Computed values

Q: What does PBE0 give for hexagonal GaMnPt (P63/mmc, #194)?
A: The unit-cell volume is 92.94 Å³ and the number of atoms in the cell is 6.

Q: What does r²SCAN give for Cu2MgSnTe4 (P-42m, #111)?
A: The unit-cell volume is 239.8 Å³ and the number of formula units Z is 1.

Task: estimate the r²SCAN result for Rb2SSb2Sc2 (I4/mmm, #139).
Answer: unit-cell volume (Z = 2) 453.0 Å³ and volume per atom 32.36 Å³

Task: estimate the GGA-PBE result for HfO6Sr2Zr (I4/m, #87).
Answer: unit-cell volume 281.5 Å³ and number of atoms in the cell 20

Task: estimate the GGA-PBEsol result for zinc-blende CuO.
Answer: unit-cell volume 88.50 Å³, number of atoms in the cell 8 and volume per atom 11.06 Å³

Q: What does PET-OMAD-S (machine-learned potential) give for ScLuS3 (Pnma)?
A: The unit-cell volume (20 atoms) is 411.4 Å³.

Q: What does r²SCAN+U give for CeY2PuO8 (Pmmm)?
A: The unit-cell volume (12 atoms) is 152.5 Å³.

Task: estimate the r²SCAN+U result for F6RbSrTi (Imma, #74).
Answer: unit-cell volume 614.2 Å³ and number of atoms in the cell 36

Task: estimate the MACE-MPA-0 (machine-learned potential) result for AlAsC2Nb4 (P-6m2, #187).
Answer: unit-cell volume 117.9 Å³ and number of formula units Z 1

Task: estimate the GGA-PBEsol result for Al3TaTi2 (Cmmm, #65).
Answer: unit-cell volume (Z = 2) 190.9 Å³

Task: estimate the GGA-PBE result for SSeZn2 (P3m1, #156).
Answer: unit-cell volume (4 atoms) 87.52 Å³ and volume per atom 21.88 Å³

Q: What does r²SCAN give for AlF8InMg2 (C2/m, #12)?
A: The unit-cell volume (24 atoms) is 326.9 Å³.